First-principles data

We ran r²SCAN+rVV10 on C10H6I2 in Cc and found that its C46 is 2.1 GPa.

When SrSnS₂F in No. 129 is calculated with r²SCAN, the C11 is 114 GPa, the C13 is 44.6 GPa, the C33 is 50.7 GPa, the C44 is 24.3 GPa and the C66 is 35.3 GPa.

When BiCdO₂Cl in No. 11 is calculated with r²SCAN+rVV10, the C11 is 71.1 GPa, the C12 is 43.6 GPa, the C13 is 34.6 GPa, the C22 is 122 GPa, the C23 is 59.0 GPa and the C33 is 105 GPa.

When Ca₂ThSi₈O₂₀ in No. 97 is calculated with r²SCAN, the C11 is 209 GPa, the C12 is 83.4 GPa, the C13 is 89.3 GPa, the C33 is 198 GPa, the C44 is 53.0 GPa and the C66 is 41.3 GPa.

We ran r²SCAN on Y₃CuAg in No. 63 and found that its C44 is 35.3 GPa, its C55 is 32.7 GPa and its C66 is 35.1 GPa.

We ran r²SCAN+rVV10 on Mo₂SeS₃ in No. 187 and found that its C11 is 221 GPa, its C12 is 56.6 GPa, its C13 is 10.7 GPa, its C33 is 48.8 GPa and its C44 is 15.5 GPa.

We ran r²SCAN on Sc₆Ge₂TeS₃ in No. 12 and found that its C46 is -10.2 GPa.

We ran r²SCAN on Ta₂FePtSn₂ in No. 122 and found that its C11 is 293 GPa, its C12 is 131 GPa, its C13 is 123 GPa, its C33 is 296 GPa, its C44 is 81.9 GPa and its C66 is 75.0 GPa.

When Rb4K2Fe2O5 in C2/m is calculated with r²SCAN+U, the C11 is 58.9 GPa, the C12 is 25.9 GPa, the C13 is 29.5 GPa, the C22 is 58.5 GPa, the C23 is 25.9 GPa and the C33 is 53.7 GPa.

We ran r²SCAN on Ca₂CuGe in No. 11 and found that its C44 is 31.5 GPa, its C55 is 22.8 GPa, its C66 is 29.1 GPa, its C15 is 5.4 GPa, its C25 is -0.6 GPa and its C35 is -4.3 GPa.

When SrCaCu₂ in No. 38 is calculated with r²SCAN, the C44 is 23.2 GPa, the C55 is 21.8 GPa and the C66 is 18.3 GPa.

We ran r²SCAN on Sc₂CoSi₂ in No. 12 and found that its C11 is 226 GPa, its C12 is 83.9 GPa, its C13 is 61.4 GPa, its C22 is 219 GPa, its C23 is 59.0 GPa and its C33 is 238 GPa.

We ran r²SCAN+rVV10 on AgSbSe₃ in No. 12 and found that its C46 is -8.3 GPa.

We ran r²SCAN+U on NaCoInF₆ in No. 163 and found that its C11 is 104 GPa, its C12 is 52.3 GPa, its C13 is 29.4 GPa, its C33 is 39.3 GPa, its C44 is 21.9 GPa and its C15 is 1.5 GPa.

We ran r²SCAN on Ca₂CoIr₂ in No. 71 and found that its C11 is 176 GPa, its C12 is 120 GPa, its C13 is 38.2 GPa, its C22 is 233 GPa, its C23 is 63.6 GPa and its C33 is 143 GPa.

When GaCrV₃Se₈ in No. 160 is calculated with r²SCAN, the C11 is 113 GPa, the C12 is 36.4 GPa, the C13 is 31.3 GPa, the C33 is 121 GPa, the C44 is 28.9 GPa and the C14 is 6.4 GPa.

We ran r²SCAN+rVV10 on BaAg₂Se₂ in No. 15 and found that its C44 is 2.6 GPa, its C55 is 7.7 GPa, its C66 is 33.8 GPa, its C15 is 3.4 GPa, its C25 is 5.0 GPa and its C35 is 3.1 GPa.

When LaSc3Te6 in P21/m is calculated with r²SCAN+rVV10, the C46 is -2.5 GPa.

When Y₃RhPt₂In₂Sn in No. 38 is calculated with r²SCAN, the C11 is 133 GPa, the C12 is 91.0 GPa, the C13 is 91.5 GPa, the C22 is 173 GPa, the C23 is 83.9 GPa and the C33 is 165 GPa.

We ran r²SCAN on La₂Pt₂Ag₃ in No. 12 and found that its C44 is 37.1 GPa, its C55 is 27.9 GPa, its C66 is 29.9 GPa, its C15 is -5.9 GPa, its C25 is 7.9 GPa and its C35 is -5.8 GPa.

We ran r²SCAN on BaCu2Si2 in Cmcm and found that its C44 is 40.8 GPa, its C55 is 8.1 GPa and its C66 is 30.4 GPa.

We ran r²SCAN+rVV10 on Y₄AuTe₂S in No. 10 and found that its C46 is 20.5 GPa.

We ran r²SCAN+rVV10 on V₂P₄S₁₃ in No. 2 and found that its C45 is -1.0 GPa, its C46 is 8.0 GPa and its C56 is -1.0 GPa.

When Cr₂NiIr₂ in No. 12 is calculated with r²SCAN, the C44 is 179 GPa, the C55 is 107 GPa, the C66 is 164 GPa, the C15 is -28.6 GPa, the C25 is -2.8 GPa and the C35 is 13.7 GPa.

We ran r²SCAN on La₂CrIr₃P₄ in No. 115 and found that its C11 is 260 GPa, its C12 is 106 GPa, its C13 is 107 GPa, its C33 is 248 GPa, its C44 is 91.2 GPa and its C66 is 74.6 GPa.

We ran r²SCAN on W₃NiB₃ in No. 63 and found that its C11 is 574 GPa, its C12 is 262 GPa, its C13 is 227 GPa, its C22 is 600 GPa, its C23 is 194 GPa and its C33 is 628 GPa.

When Ba₂Ag₂TeSF₂ in No. 99 is calculated with r²SCAN, the C11 is 96.1 GPa, the C12 is 26.3 GPa, the C13 is 40.9 GPa, the C33 is 60.2 GPa, the C44 is 28.7 GPa and the C66 is 17.9 GPa.

We ran r²SCAN+U on Mn₂VO₃(PO₄) in No. 8 and found that its C46 is 2.3 GPa.

We ran r²SCAN on SrBi₄Si₃O₁₃ in No. 173 and found that its C11 is 157 GPa, its C12 is 47.5 GPa, its C13 is 41.8 GPa, its C33 is 124 GPa and its C44 is 43.4 GPa.

When SrCaAs₂ in No. 189 is calculated with r²SCAN+rVV10, the C11 is 85.9 GPa, the C12 is 33.0 GPa, the C13 is 26.0 GPa, the C33 is 92.1 GPa and the C44 is 31.8 GPa.

When YNi2Zn in Pmma is calculated with r²SCAN, the C11 is 186 GPa, the C12 is 68.9 GPa, the C13 is 50.8 GPa, the C22 is 198 GPa, the C23 is 69.6 GPa and the C33 is 149 GPa.

When FeNi₄Cu₂ in No. 12 is calculated with r²SCAN, the C46 is -1.1 GPa.